First-principles data

* NaTl-type LiCd [Fd-3m]: PET-OMAD-S (machine-learned potential) cell volume V (16 atoms) 287.5 Å³
* cubic TaFeIrZn [#216]: GGA-PBEsol cell volume V (16 atoms) 218.7 Å³
* rhombohedral MgCd$_3$S$_2$Se$_2$ [#160]: r²SCAN cell volume V (hexagonal axes) 633.9 Å³, number of formula units Z 3, volume per atom 26.41 Å³
* rhombohedral Sn$_2$AsI [#166]: PET-OMat-S (machine-learned potential) cell volume V (hexagonal axes, Z = 3) 379.1 Å³, volume per atom 31.60 Å³
* triclinic C$_{14}$H$_4$Te$_{12}$ [#2]: rVV10 cell volume V (Z = 1) 627.8 Å³
* tetragonal KNa$_2$BiO$_4$ [#121]: GGA-PBEsol cell volume V (16 atoms) 272.0 Å³
* CdHgBiF [P-6m2]: PBE+D3(BJ) cell volume V (4 atoms) 116.5 Å³, volume per atom 29.12 Å³
* LaNbO4 [I41/a]: PET-OMAD-S (machine-learned potential) cell volume V (24 atoms) 341.6 Å³